{"formula": "Ge3Si3N8", "sg": "#9", "xc": "MACE-MPA-0 (machine-learned potential)", "unit cell volume [Å³]": 655.6, "number of formula units Z": 4, "volume per atom [Å³]": 11.71}
{"formula": "ZnBe3Se4", "sg": "#121", "xc": "HSE06", "unit-cell volume (Z = 2) [Å³]": 295.2}
{"formula": "ErSc3O6", "sg": "#73", "xc": "PBEsol", "unit cell volume (80 atoms) [Å³]": 985.6}
{"formula": "gamma-triphosphorus pentanitride", "sg": "#44", "xc": "LDA", "unit-cell volume (Z = 2) [Å³]": 145.5}
{"formula": "Al3P2As", "sg": "#44", "xc": "GFN1-xTB (tight binding)", "unit cell volume (Z = 2) [Å³]": 257.0, "volume per atom [Å³]": 21.42}
{"formula": "Fe4CoAl2", "sg": "R-3m", "xc": "EAM (force field)", "unit cell volume (hexagonal axes) [Å³]": 262.2, "number of formula units Z": 3}
{"formula": "AgAuCl4 (silver tetrachloroaurate)", "sg": "#15", "xc": "rVV10", "cell volume V [Å³]": 587.2, "number of atoms in the cell": 24}
{"formula": "PdNiCuAl", "sg": "#119", "xc": "PBEsol", "unit cell volume [Å³]": 98.92, "number of formula units Z": 2}
{"formula": "SrSiN2", "sg": "#64", "xc": "r2SCAN", "unit cell volume (Z = 8) [Å³]": 439.4}
{"formula": "beta-LiAl", "sg": "Fd-3m", "xc": "LDA", "volume of the unit cell (16 atoms) [Å³]": 243.2}
{"formula": "HfTa2P", "sg": "Cmcm", "xc": "r2SCAN", "volume of the unit cell (16 atoms) [Å³]": 275.0, "volume per atom [Å³]": 17.19}
{"formula": "Be4ZnCdSe6", "sg": "#1", "xc": "HISS", "unit cell volume [Å³]": 233.5, "number of formula units Z": 1, "volume per atom [Å³]": 19.46}